First-principles data

We ran HSE06 hybrid DFT on SmKSe2 in No. 166 (remark: other calculations of this phase find no net moment) and found that its net moment is 5.0 μB/formula unit.
When ScFeRh2 in Fm-3m is calculated with r2SCAN meta-GGA, the net moment is 4.58 μB/formula unit.
We ran DFT (PBEsol) on InPd2CoSb in No. 187 (remark: doubtful) and found that its net moment is 0.23 μB/formula unit.
We ran r2SCAN+rVV10 on RaBa2Br6 in I4/mmm and found that its net moment is 0.00 μB/formula unit.
When Al5O7(OH) in P63mc is calculated with r2SCAN meta-GGA, the net moment is 0.00 μB/formula unit.
When Sn2CoCu4Ag in No. 25 is calculated with optPBE-vdW (remark: another spin order may be lower), the net moment is 0.83 μB/formula unit.
We ran DFT (PBE) on CoC2N2S2 in No. 12 (remark: other calculations of this phase find no net moment) and found that its net moment is 1.00 μB/formula unit.
When Mn2AlIn in P4/mmm is calculated with DFT-LDA (remark: another spin order may be lower), the net moment is 5.31 μB/formula unit.
When Ni3Na2O5 in No. 2 is calculated with r2SCAN+U, the net moment is 0.00 μB/formula unit.
When Sn2K4Sb2BrCl in No. 160 is calculated with HSE06+D3, the net moment is 0.00 μB/formula unit.
We ran DFT (PBEsol) on TiCo5 in No. 38 (remark: another spin order may be lower) and found that its net moment is 4.83 μB/formula unit.
We ran PW91 on Fe2CdSr3O6 in No. 12 (remark: another spin order may be lower) and found that its net moment is 6.80 μB/formula unit.
When alpha-VSr2O4 is calculated with optB86b-vdW (remark: other calculations of this phase find no net moment), the net moment is 0.82 μB/formula unit.
When CoMgP2O7 in No. 5 is calculated with r2SCAN+U, the net moment is 0.00 μB/formula unit.
We ran HSE06 hybrid DFT on HoAs2O4Cl in No. 123 (remark: another spin order may be lower) and found that its net moment is 4.0 μB/formula unit.
We ran r2SCAN+rVV10 on SrLa2MgN in P4/mmm and found that its net moment is 0.00 μB/formula unit.